Calculated properties

When Sr8PtGa2 (C2/m) is calculated with r²SCAN+rVV10, the energy above hull (E_hull) is 66 meV per atom, the E_coh per atom is 2.85 eV per atom, the density of states at the Fermi level is 0.53 per eV per atom, the bare electronic specific heat coefficient γ is 13.8 mJ/(mol K²), the volumetric mass density is 3.73 g cm⁻³ and the formation energy per atom including spin-orbit coupling is -0.312 eV per atom.
When Nb2PtPd3 (#25) is calculated with PBEsol+DMFT, the linear specific heat coefficient γ is 9.030 mJ/(mol K²).
When SrFe2IrO6(O2) (#2) is calculated with r²SCAN+U, the energy above hull (E_hull) is 142 meV per atom, the density of states at the Fermi level is 0.06 per eV per atom, the bare electronic specific heat coefficient γ is 1.8 mJ/(mol K²), the volumetric mass density is 5.84 g cm⁻³ and the formation energy per atom including spin-orbit coupling is -1.438 eV per atom.
When Sc2Pd (#189) is calculated with r2SCAN meta-GGA, the energy above hull (E_hull) is 66 meV per atom, the E_coh per atom is 4.65 eV per atom, the density of states at the Fermi level is 1.19 per eV per atom, the bare electronic specific heat coefficient γ is 8.46 mJ/(mol K²) and the volumetric mass density is 5.25 g cm⁻³.
We ran PBEsol+DMFT on ScTiZn4Al2 (#123) and found that its linear specific heat coefficient γ is 18.264 mJ/(mol K²).
We ran r²SCAN+U, harmonic on FeIrO4 (#109) and found that its ratio of upper to lower edge of the lowest phonon band gap (r2SCAN+U, 1 if no gap) is 1.1, its vibrational zero-point energy at the r2SCAN+U level is 72.2 meV per atom and its S_vib (298 K, r2SCAN+U) is 102.0 J/(mol K).
We ran r2SCAN meta-GGA on MnRhIr3 (#8) and found that its energy above hull (E_hull) is 20 meV per atom, its E_coh per atom is 6.20 eV per atom, its density of states at the Fermi level is 0.84 per eV per atom, its bare electronic specific heat coefficient γ is 9.85 mJ/(mol K²), its volumetric mass density is 17.49 g cm⁻³ and its formation energy per atom including spin-orbit coupling is -0.195 eV per atom.
We ran r²SCAN+rVV10 on Ba3AuO (#12) and found that its energy above hull (E_hull) is 111 meV per atom, its E_coh per atom is 4.00 eV per atom, its density of states at the Fermi level is 0.69 per eV per atom, its bare electronic specific heat coefficient γ is 8.20 mJ/(mol K²), its volumetric mass density is 5.86 g cm⁻³ and its formation energy per atom including spin-orbit coupling is -1.337 eV per atom.